First-principles data

Compound & Space group & Method & Remark & N type limit below conduction band [eV] \\
\hline
Ba2ZnGe2O7 & P-421m & r2SCAN with HSE06 band edges & only lower bounds & 0.22 \\
Bi$_3$ScO$_6$ & No. 148 & r2SCAN with HSE06 band edges & - & 1.37 \\
Sr$_3$P$_6$O$_6$N$_8$ & No. 147 & r2SCAN with HSE06 band edges & - & 2.30 \\
γ-BiB3O6 & P21/c & r2SCAN with HSE06 band edges & - & 1.11 \\
C$_{12}$H$_{18}$Br$_4$ & No. 9 & r2SCAN+rVV10 with HSE06 band edges & - & 2.82 \\
Hg(NO$_3$)(OH) & No. 14 & r2SCAN+rVV10 with HSE06 band edges & only lower bounds & 0.87 \\
Bi$_3$(TeO$_6$)(BO$_3$) & No. 173 & r2SCAN with HSE06 band edges & - & 1.15 \\